Calculated properties

In₂GaAlAs₄ (I-4, tetragonal) | r²SCAN | volume of the conventional unit cell: 407.2 Å³ | number of atoms in the cell: 16
Pb₂GeS₂Se (P3m1, trigonal) | PET-OMAD-S (machine-learned potential) | volume of the conventional unit cell (Z = 1): 145.6 Å³
IrSiGe (Pmn2₁, orthorhombic) | DFT-LDA | volume of the conventional unit cell (Z = 2): 96.08 Å³
Ba₂Au₅Sb₂As (P-4m2, tetragonal) | r²SCAN | volume of the conventional unit cell (Z = 1): 261.9 Å³
YInN₂ (R-3m, rhombohedral) | PET-MAD-S 1.6 (machine-learned potential) | volume of the conventional unit cell (hexagonal axes, 12 atoms): 161.8 Å³
U2Cu4Sb5 (I4/mmm) | PET-OMat-S (machine-learned potential) | volume of the conventional unit cell: 468.6 Å³ | number of atoms in the cell: 22
YTaO₄ (P2₁, monoclinic) | GGA-PBE | volume of the conventional unit cell: 144.8 Å³ | number of formula units Z: 2
Zr₂CN (Pmma, orthorhombic) | rev-vdW-DF2 | volume of the conventional unit cell: 99.68 Å³ | number of atoms in the cell: 8
MoWO₆ (P4mm, tetragonal) | DFT-LDA | volume of the conventional unit cell: 107.3 Å³ | number of formula units Z: 1
Mg₃Cu₃Sb₄ (P-43m, cubic) | PET-OMAD-S (machine-learned potential) | volume of the conventional unit cell (10 atoms): 238.6 Å³
HgCdS₂ (P6₃mc, hexagonal) | WC | volume of the conventional unit cell: 201.4 Å³ | number of formula units Z: 2
Li2BaSiSe4 (I-42m) | r²SCAN | volume of the conventional unit cell (Z = 2): 405.1 Å³